Pd₂NiCo in P2/m by PBEsol+DMFT at 600 K with a fixed double counting → relative DMFT spectral weight of the magnetic ions at the poorer gap edge (taken as 0 for no gap or a gap set by a wide band) 0.00 %, DMFT average long-lived local moment per Co atom 1.58 μB
CrLiGe₂O₆ in C2/c by r2SCAN+U → effective density of states in the valence band at room temperature 4.4e+20 cm⁻³, splitting between the top valence band and the next same-spin band 0.06 eV, energy distance to the opposite-spin VBM 1.08 eV
Y₂LaCs₃Se₆ in C2/m by r2SCAN+rVV10 → nearest-neighbour bond length d(Y–Se) 2.90 Å, nearest-neighbour bond length d(La–Se) 3.01 Å, nearest-neighbour bond length d(Cs–Se) 3.53 Å
RuFeTiSi in F4̄3m by r2SCAN shifted to the HSE06 gap → n∞ 4.41, ε∞ 19.4, n(589 nm) 5.29, threshold energy for direct absorption of 1 per micrometer 1.77 eV, calculated absorption threshold measured from the band-gap energy 0.40 eV, threshold energy for direct absorption of 10 per micrometer 2.26 eV
InB3N2Sb2 in P-4m2 by PET-MAD-S 1.6 (machine-learned potential) → wavenumber of the lowest-lying optical phonon at the Brillouin zone centre (negative if imaginary) -504.3 cm⁻¹
V₂MnNa₃Se₆ in C2/m by r2SCAN meta-GGA → partial DOS of Mn 3d states at EF per eV and Mn atom 0.20, partial DOS of V 3d states at EF per eV and V atom 0.82, partial DOS of Se 4p states at EF per eV and Se atom 0.21
WSr₃O₆ in Cc, positive charge carriers (holes) by HSE06 hybrid DFT (remark: The holes are so heavy that they may hop rather than move in bands, which the calculation assumes) → Seebeck coefficient (1e+18 cm⁻³ doping, 300 K) 732 μV/K, Seebeck coefficient (1e+19 cm⁻³ doping, 300 K) 534 μV/K, Seebeck coefficient (1e+20 cm⁻³ doping, 300 K) 334 μV/K, Seebeck coefficient (1e+21 cm⁻³ doping, 300 K) 127 μV/K
AlGaTh in P6̄m2 by r2SCAN meta-GGA → partial DOS of Th 6d states at EF per eV and Th atom 0.24, partial DOS of Th 5f states at EF per eV and Th atom 0.13, partial DOS of Ga 4s states at EF per eV and Ga atom 0.015, partial DOS of Ga 4p states at EF per eV and Ga atom 0.051, partial DOS of Al 3p states at EF per eV and Al atom 0.074
Cu₂Sr₂O₅ in Pbam by PBEsol+DMFT → largest long-lived d-shell local moment in the paramagnetic state 0.042 μB, instantaneous d-shell moment (maximum over sites) 0.862 μB, quasiparticle mass renormalization 1.159
Er2Rh9B6 in P6/mmm by r2SCAN meta-GGA → average volume per atom 13 Å^3/atom
AuPt₄Ba₂As₃ in P4̄m2 by r2SCAN meta-GGA → ρλ product along the least favorable axis 39.7 ×10⁻¹⁶ Ω m²
NaH2PO4·2H2O in P212121 by r2SCAN meta-GGA → C44 18.2 GPa, C55 20.5 GPa, C66 10.6 GPa
Pu₂ScBa₃O₉ in P3m1 by r2SCAN+U → nearest-neighbour bond length d(Sc–O) 2.08 Å, nearest-neighbour bond length d(Pu–O) 2.12 Å, nearest-neighbour bond length d(Ba–O) 2.96 Å
KRbTe₅ in Cm by MACE-MPA-0 (machine-learned potential) → bulk elastic modulus 13 GPa
Pd4AuTe in Cmmm by r2SCAN meta-GGA → bulk elastic modulus 150 GPa
Cu₃AgPt in R3m, using the NiAgCu₃ cell parameters by MACE-MPA-0 (machine-learned potential) → wavenumber of the lowest-lying optical phonon at the Brillouin zone centre (negative if imaginary) 51.48 cm⁻¹